Compound, Space group, Theory, Result
orthorhombic intermetallic Mg6IrAu5, Cmmm, r2SCAN, elastic constant (C44) 58.5 GPa; elastic constant (C55) 61.3 GPa; elastic constant (C66) 3.9 GPa
BaSn2S3, P21/m, r2SCAN+rVV10, elastic constant (C11) 70.8 GPa; elastic constant (C12) 20.2 GPa; elastic constant (C13) 19.9 GPa; elastic constant (C22) 54.5 GPa; elastic constant (C23) 27.8 GPa; elastic constant (C33) 55.3 GPa